Computed values

Formula & Space group & Theory & vib. entropy (50 K) [J/(mol K)] & vib. entropy (100 K) [J/(mol K)] & vib. entropy (200 K) [J/(mol K)] & vib. entropy (298 K) [J/(mol K)] & vib. entropy (600 K) [J/(mol K)] & vib. entropy (1000 K) [J/(mol K)] \\
\hline
monoclinic Mn$_{2}$SrF$_{6}$ & C2/m & r2SCAN+U & 27.0 & 81.0 & 181.8 & 256.5 & 404.1 & 516.6 \\
tetragonal CuCa$_{2}$O$_{2}$F$_{2}$ & I4/mmm & DFT-r2SCAN & 6.3 & 32.9 & 99.4 & 154.7 & 266.0 & 352.8 \\